Simulation summary

[r²SCAN] Zr-Ir-Cu compound ZrIrCu4 [No. 216]: unscreened free-carrier plasma energy ħω_p = 3.44 eV, ħω of the lowest plasmon = 15.31 eV, fraction of incident sunlight absorbed by an opaque specimen = 42 %, visible light transmittance of a 10 nm film = 18 %, absorptive part ε2 of the interband dielectric function averaged from 800 to 2500 nm = 40
[r2SCAN+rVV10] Nb-In-Bi compound Nb3InBi5 [No. 191]: unscreened free-carrier plasma energy ħω_p = 3.01 eV, smallest principal value of unscreened ħω_p = 2.19 eV, ħω of the lowest plasmon = 15.56 eV, fraction of incident sunlight absorbed by an opaque specimen = 46 %, visible light transmittance of a 10 nm film = 23 %, hyperbolic bandwidth = 0.00 eV